When In on As's site in Ca3In2As4 in Pnnm (site 4g at 0.23 0.83 0, in the growth that favours it most) is calculated with r²SCAN+rVV10 with HSE06 band edges, the formation energy in the +2 charge state with the Fermi level at the valence band maximum is 2.10 eV, the formation energy in the +1 charge state with the Fermi level at the valence band maximum is 1.72 eV, the formation energy in the 0 charge state with the Fermi level at the valence band maximum is 1.56 eV, the formation energy in the -1 charge state with the Fermi level at the valence band maximum is 2.02 eV and the formation energy in the -2 charge state with the Fermi level at the valence band maximum is 3.04 eV.

We ran r²SCAN+rVV10 with HSE06 band edges on a V_Te center in ScSb3Te6 in R-3m, No. 166 (multiplicity 6, Wyckoff letter c, fractional position 0, 0, 0.21) (remark: further charges may be stable) and found that its ε(+2/0) − E_v is 0.57 eV and its E_c − ε(+2/0) is 0.41 eV.

We ran r²SCAN on BaZn6Ge2 (barium zinc germanide) in P4/mmm, No. 123 and found that its 4p orbital population per Ge atom (occupied states) is 3.8 and its occupied Ge 4p band centre relative to E_F is -2.88 eV.

We ran r²SCAN on TaB in Cmcm (+1.5% uniaxial strain along [001], other dimensions held) and found that its lowest optical phonon frequency at Γ (imaginary shown as negative) is 166.8 cm⁻¹.